DFT results

Q: What does r²SCAN give for Ti2CrSi2 [P4/mbm]?
A: The volume-normalized absorption cross section of a small nanosphere in water (400–700 nm) is 12 μm²/μm³ and the volume-normalized absorption cross section of a small nanosphere in water (700–1350 nm) is 4.4 μm²/μm³.

Task: estimate the r²SCAN+rVV10 result for amorphous Al70Hf18Si12 oxynitride with 50% N (remark: a learned potential made the glass).
Answer: minimum thermal conductivity at 300 K (Cahill-Pohl model) 1.3 W m-1 K-1, high-temperature minimum thermal conductivity (Cahill model) 1.7 W m-1 K-1, longitudinal sound velocity 7.11 km/s and transverse speed of sound 3.98 km/s

Task: estimate the HSE06 result for NaZnInMoN4 [Pc].
Answer: heat of formation -0.19 eV per atom

Task: estimate the HSE06 + spin-orbit coupling result for electrons in the conduction band of BaCaMgSb2 [Cmc2_1].
Answer: S at carrier concentration 1e+18 cm⁻³ and T = 900 K -340 μV/K, S at carrier concentration 1e+19 cm⁻³ and T = 900 K -326 μV/K and S at carrier concentration 1e+20 cm⁻³ and T = 900 K -154 μV/K

Q: What does r²SCAN+rVV10 give for (NH4)4(HTeOF3)(HTeSO5F3)(SO4) [P1]?
A: The H–O nearest-neighbor distance is 0.99 Å, the N–H nearest-neighbor distance is 1.02 Å, the S–O nearest-neighbor distance is 1.46 Å, the H–F nearest-neighbor distance is 1.89 Å, the Te–F nearest-neighbor distance is 1.90 Å and the Te–O nearest-neighbor distance is 1.90 Å.

Task: estimate the r²SCAN+rVV10 result for CdZnTeSe [R3m] (at 300 K).
Answer: cubic force at classical thermal amplitudes (% of harmonic) 22, four-phonon scattering as a percentage of all scattering of heat-carrying phonons 21 and off-diagonal contribution to lattice thermal conductivity in percent 1

Q: What does HSE06 give for Zn on C's site in 4H-SiC [P63mc] (site 2b at 1/3 2/3 0.44) (remark: further charges may be stable)?
A: The full width at half maximum of the emission band at 300 K for hole capture at charge 0 is 0.40 eV.

Task: estimate the r²SCAN+rVV10 result for Cs2PaUSe6 [Fm-3m].
Answer: electric field gradient V_zz at Cs 0.00 ×10²¹ V/m², electric field gradient V_zz at Se -0.60 ×10²¹ V/m² and (V_xx − V_yy)/V_zz at the Se site 0.01

Task: estimate the r²SCAN+rVV10 with HSE06 band edges result for a film of Sr2ZnN2(001) (I4/mmm) on SrS(100) (Fm-3m).
Answer: E_v(Sr2ZnN2) - E_v(SrS) 2.35 eV and E_c(Sr2ZnN2) - E_c(SrS) 0.55 eV

Q: What does r²SCAN give for ordered Ba0.5Ca0.5RuSi [P4mm]?
A: The volume-normalized absorption cross section of a small nanosphere in water (400–700 nm) is 19 μm²/μm³ and the volume-normalized absorption cross section of a small nanosphere in water (700–1350 nm) is 8.5 μm²/μm³.

Q: What does HSE06 give for the gallium-gallium pair (GaSn–GaSn) in rutile SnO2 [P4_2/mnm] (remark: shallow levels aren't counted)?
A: The min. stable charge state is -2 e.

Q: What does r²SCAN+rVV10 give for NbMo3O8 [P1]?
A: The average volume per atom is 11.1 A^3/atom.

Q: What does r²SCAN+U give for MgV5O12 [P1]?
A: The hull distance is 43 meV per atom and the D_calc is 3.24 g cm⁻³.

Q: What does r²SCAN + spin-orbit coupling give for electrons in the conduction band of CaMgNiH4 [P2_13]?
A: The maximum PF/τ at 300 K is 25 ×10¹⁰ W/(m K² s), the maximum PF/τ at 600 K is 44 ×10¹⁰ W/(m K² s) and the maximum PF/τ at 900 K is 50 ×10¹⁰ W/(m K² s).

Task: estimate the r²SCAN result for SrPdAsO6 [P312].
Answer: μ_Pd 0.22 Bohr magnetons and μ_O 0.11 Bohr magnetons

Q: What does r²SCAN+DMFT at 600 K with a fixed double counting give for Ti4AlN2 [Cmcm]?
A: The magnetic-ion character at the poorer band edge in DMFT, set to 0 if gapless or if a wide band determines the gap is 0.00 %.